Simulation summary

compound & symmetry & system & functional & calculated bandgap [eV] \\
\hline
Eu2HFCl2 & P21/m & 2 + 2 superlattice & HSE06 & 2.5 \\